formula  space group  functional  result
LaCuAl6  P4/mmm  DFT-LDA  cell volume V 147.6 Å³; number of formula units Z 1
SrPt2SnAs  P21/m  PET-OMAD-S (machine-learned potential)  volume of the conventional unit cell 210.0 Å³; number of formula units Z 2
CeUPo4  Imm2  r2SCAN+rVV10  cell volume 416.8 Å³; number of atoms in the cell 12
Zr3NbN4  R-3m  r2SCAN+rVV10  unit-cell volume (hexagonal axes) 279.2 Å³; number of formula units Z 3
CuSe  P42/mmc  r2SCAN meta-GGA  volume of the conventional unit cell 83.71 Å³; number of formula units Z 2
α-SnS  -  r2SCAN-L  unit cell volume (8 atoms) 204.9 Å³
La4PtPS2  P2/m  r2SCAN+rVV10  unit cell volume (8 atoms) 212.2 Å³
Ti5SiSb2  I4/mcm  r2SCAN meta-GGA  unit cell volume (32 atoms) 552.3 Å³; volume per atom 17.26 Å³
Nb6O3Si2C  C2  DFT (PBEsol)  unit cell volume 305.7 Å³; number of atoms in the cell 24
V2PtC  P63/mmc  r2SCAN meta-GGA  volume of the conventional unit cell 93.68 Å³; number of atoms in the cell 8
In2ZnSnSe4  I-42m  AM05  unit cell volume 413.2 Å³; number of atoms in the cell 16
B2 YIr  -  r2SCAN meta-GGA  unit-cell volume (2 atoms) 39.90 Å³
TiNbGaC  P-6m2  r2SCAN meta-GGA  volume of the unit cell 111.6 Å³; number of atoms in the cell 8
CaMgTe2  P4/mmm  DFT (PBEsol)  unit cell volume 115.0 Å³; number of atoms in the cell 4
CuBePdS3  P42mc  r2SCAN meta-GGA  cell volume (Z = 2) 201.4 Å³
VW  Imma  r2SCAN meta-GGA  conventional cell volume (Z = 4) 116.0 Å³
NaAgZnSnS4  I-4  MACE-MPA-0 (machine-learned potential)  cell volume (Z = 2) 393.5 Å³
Rb3NiO2(O2)2  P-1  r2SCAN+U  unit-cell volume 400.2 Å³; number of atoms in the cell 20
Cd2Ge3O8  C2/m  HSE06 hybrid DFT  volume of the unit cell (Z = 2) 296.7 Å³
ZrSn3S8  R-3m  r2SCAN+D3(BJ)-ATM  conventional cell volume (hexagonal axes) 841.2 Å³; number of formula units Z 3
Mn2CoAl  P4mm  MACE-MPA-0 (machine-learned potential)  unit cell volume (4 atoms) 45.90 Å³
Ba2TlInBr5Cl  P1  MACE-MPA-0 (machine-learned potential)  volume of the unit cell 440.5 Å³; number of formula units Z 1
Sc6Si  R-3  r2SCAN meta-GGA  conventional cell volume (hexagonal axes, Z = 3) 512.8 Å³
PtNi3  R-3m  r2SCAN meta-GGA  cell volume V (hexagonal axes) 145.9 Å³; number of formula units Z 3